Compound & Symmetry & Method & Total spin moment per formula unit [μB] \\
\hline
pyrite-type NiS$_{2}$ & Pa-3 & r2SCAN & 0.00 \\
rhombohedral TlInO$_{2}$ & R-3m & r2SCAN+rVV10 & 0.00 \\